DFT results

Formula, Symmetry, Theory, α_e, Polaron binding energy E_pol (electron) [meV], Effective mass of the electron polaron [mₑ], Effective LO phonon energy ħω_LO [meV]
TlAgTeO3, "Iba2, #45", r²SCAN+rVV10 and r²SCAN, 2.23, 66, 0.97, 29